{"compound": "Ba1 Rh1 Sn1", "space_group": "C2/m, No. 12", "method": "r²SCAN", "N(EF) with SOC [per eV per atom]": 0.42}
{"compound": "CuAu4Zn2Ge", "space_group": "R-3m", "method": "r²SCAN", "N(EF) with SOC [per eV per atom]": 0.27}